DFT results

[r2SCAN+rVV10] NpSnCl6 (space group R-3): magnetisation = 0.15 T
[r2SCAN+rVV10 shifted to the HSE06 gap] C14H28N2O6 (space group P-1): onset of direct absorption at 1 per μm = 6.85 eV, computed onset above band gap = 0.04 eV, onset of direct absorption at 10 per μm = 7.65 eV, direct absorption at 589 nm = 0.00 per μm, efficiency of an ideal solar cell 0.5 μm thick by direct absorption = 0.0 %
[r2SCAN+rVV10] AgZn2GaS4 (space group I-42m): net moment = 0.0 μB/atom
[r2SCAN+SOC] Au2O(SeO3)2 (space group Pba2), holes (remark: The undoped crystal's own electrons and holes change the coefficient by 10 μV/K or more up to 10¹⁸ per cm³ at 900 K, and the second set's often at heavier doping and lower temperature too. Those values hang on the gap, and on giving electrons and holes the same relaxation time. r2SCAN usually makes a gap too narrow. HSE06 gives these bands a gap of 3.03 eV; The holes are so heavy that they may hop rather than move in bands, which the calculation assumes): Seebeck coefficient at 600 K (doping 1e+18 per cm³) = 816 μV/K, Seebeck coefficient at 600 K (doping 1e+19 per cm³) = 617 μV/K, Seebeck coefficient at 600 K (doping 1e+20 per cm³) = 418 μV/K, Seebeck coefficient at 600 K (doping 1e+21 per cm³) = 215 μV/K
[r2SCAN+U] MgMnV(PO4)2F2 (space group P-1), calculated at 300 K: lattice thermal conductivity = 5.7 W/(m K), isotopically pure lattice thermal conductivity = 5.8 W/(m K), lattice thermal conductivity in 100 nm grains = 4.6 W/(m K), lattice thermal diffusivity = 2.4 mm²/s, isochoric heat capacity = 2.40 MJ/(m³ K), heat capacity weighted anharmonic linewidth percent of frequency = 2.2
[DFT-PBEsol] ordered CdSnP0.5Sb1.5 (space group C2), +2.4% biaxial strain parallel to (001): volume = 32 Å³/atom
[r2SCAN+rVV10] Ag2SbTe2Se (space group Cmc21): mean Bader basin volume (Ag) = 23.5 Å³, mean Bader basin volume (Sb) = 28.5 Å³, mean Bader basin volume (Te) = 35.1 Å³, mean Bader basin volume (Se) = 30.1 Å³
[DFT-r2SCAN] Zr2Ge (space group I4/mmm): mean Bader basin volume (Zr) = 17.1 Å³, mean Bader basin volume (Ge) = 25.8 Å³